According to HSE06+D3, YBiIrO5 (P-1, No. 2) has a ΔEf of -1.84 eV per atom.
According to HSE, magnesium scandium selenide (MgSc2Se4) (P-42m, No. 111) has a volume of 29.5 Å^3/atom.
According to r²SCAN, NaTm(SO4)2 (P2_1/m, No. 11) (remark: 4f levels left out) has a ∂Eg/∂p of -32.0 meV/GPa, a calculated hydrostatic deformation potential of the gap (dE_g/dlnV) of 1.16 eV and a bulk modulus −V(∂P/∂V) of 36.4 GPa.
According to r²SCAN, Mn2RhSi (F-43m, No. 216) has an absorptive part of the interband relative permittivity at 0.5 eV of 38, an absorptive part of the interband relative permittivity at 0.75 eV of 30, an absorptive part of the interband relative permittivity at 1 eV of 31, an absorptive part of the interband relative permittivity at 1.25 eV of 22, an absorptive part of the interband relative permittivity at 1.5 eV of 19 and an absorptive part of the interband relative permittivity at 2 eV of 20.
According to HSE06+SOC, holes in BeCdSn2As4 (I-4) has a thermopower S with 1e+18 carriers/cm³ at 600 K of 520 μV K⁻¹, a thermopower S with 1e+19 carriers/cm³ at 600 K of 330 μV K⁻¹, a thermopower S with 1e+20 carriers/cm³ at 600 K of 172 μV K⁻¹ and a thermopower S with 1e+21 carriers/cm³ at 600 K of 72 μV K⁻¹.
According to r²SCAN+rVV10, Na3NpCl6 (R-3, No. 148) has a magnitude of ms(Np) with SOC of 3.57 μB and a total spin magnetization with SOC of 3.88 μB per formula unit.
According to r²SCAN+rVV10 with HSE06 band edges, the PrNbO4 (110)/BaO2 (001) heterojunction (remark: 4f levels left out) has a valence band offset Ev(PrNbO4) − Ev(BaO2) of -0.864 eV and a conduction band offset Ec(PrNbO4) − Ec(BaO2) of 0.518 eV.
According to r²SCAN, CaGd2O4 (Pnma, No. 62) (absolute temperature 300 K) has a lattice contribution to the thermal conductivity of 2.4 W/mK, an isotopically pure κph of 2.4 W/mK, a phonon thermal conductivity κph in grains of size 100 nm of 2.1 W/mK, a lattice component of thermal diffusivity of 0.98 mm²/s, an isochoric heat capacity Cv of 2.48 MJ/(m³ K) and a Cv-weighted anharmonic phonon linewidth as % of frequency of 4.5.